First-principles data

Task: estimate the PET-OMat-S (machine-learned potential) result for rhombohedral V3Mo3Ni2 [R32, no. 155].
Answer: incompressibility 217 GPa

Task: estimate the hybrid DFT (HSE06) result for tetragonal Y2Cr2O7 [I4_1/a, no. 88].
Answer: calculated energy gap 1.99 eV

Task: estimate the DFT (r2SCAN) result for Ta2Ti3C2N3 [P-6m2].
Answer: N(E) within ~0.2 eV of EF 0.423 states/eV per atom, spin polarization near EF 12.76 % and largest atomic spin magnetic moment 0.600 μ_B

Q: What does r²SCAN+rVV10 give for KTl2CdCl5 [Immm]?
A: The calculated minimum direct band gap with spin-orbit coupling is 3.48 eV.

Task: estimate the r²SCAN+rVV10 result for NiMnSb (111) on KDyS2 (0001) (remark: this method failed a lab check: work of separation).
Answer: work of separation 0.33 J/m²

Q: What does DFT (r2SCAN) give for the (10-10) surface of hexagonal HfNiGe [P6_3mc, no. 186] (3.5 Å film)?
A: The work function φ is 4.69 eV.

Q: What does DFT (r2SCAN) give for a random mixed crystal of Ta0.75W0.25 [Im-3m, no. 229]?
A: The alloy formation energy relative to the end members is -41.5 meV atom⁻¹, the solid-solution interaction parameter W is -0.222 eV per shared site, the mass density is 17.33 g/cm^3 and the volume in excess of the Vegard's law prediction is -0.5 %.

Task: estimate the PET-OMat-S+D3(BJ) (machine-learned potential) result for monoclinic MgCd2SeSTe [Cm, no. 8] (+1% biaxial strain in the (001) plane).
Answer: lowest zone-center optical phonon frequency (negative if imaginary) 41.35 1/cm

Task: estimate the AM05 result for tetragonal Ba2Pt3CuSn4 [P-4m2, no. 115] (+3% uniaxial strain along [001]).
Answer: N(E) within ~0.2 eV of EF 0.517 states/eV per atom

Q: What does DFT (r2SCAN) give for trigonal SrAl2Si2 [P-3m1, no. 164]?
A: The interband contribution to ε2 at 0.5 eV is 0.70, the interband contribution to ε2 at 0.75 eV is 0.24, the interband contribution to ε2 at 1 eV is 0.18, the interband contribution to ε2 at 1.25 eV is 3.4, the interband contribution to ε2 at 1.5 eV is 8.5 and the interband contribution to ε2 at 2 eV is 9.7.

Q: What does r²SCAN with HSE06 band edges give for a Ga vacancy defect (v(Ga)) in tetragonal Ag2GaBSe4 [I-4, no. 82] (in the growth that favours it most)?
A: The formation energy at the VBM for charge state +3 is 1.32 eV, the formation energy at the VBM for charge state +2 is 1.18 eV, the formation energy at the VBM for charge state 0 is 1.47 eV, the formation energy at the VBM for charge state -2 is 3.30 eV and the formation energy at the VBM for charge state -3 is 4.21 eV.

Task: estimate the DFT (r2SCAN) result for CaLa5In6 [Cmmm].
Answer: EFG tensor eigenvalue Vzz for Ca -0.26 ×10²¹ V/m², electric field gradient asymmetry η at the calcium nucleus 0.12, abs(CQ) for Ca 0.255 MHz and highest ν_NQR(Ca) 0.055 MHz

Task: estimate the DFT (r2SCAN) result for cubic Mn2TaAl [Fm-3m, no. 225].
Answer: λ_dip (reflectance) 550 nm and reflectivity at the dip 43 %

Q: What does hybrid DFT (HSE06) give for monoclinic K2MoI4Cl2 [C2/m, no. 12]?
A: The calculated minimum direct band gap is 0.94 eV.

Task: estimate the rVV10 result for monoclinic C6H8Cl2N2Pd [P2/c, no. 13] (-1% biaxial strain in the (010) plane).
Answer: electron effective mass m* 1.63 m0

Task: estimate the DFT (r2SCAN) result for orthorhombic Mn3CoGa2 [Cmmm, no. 65].
Answer: volume per atom 13.7 A^3/atom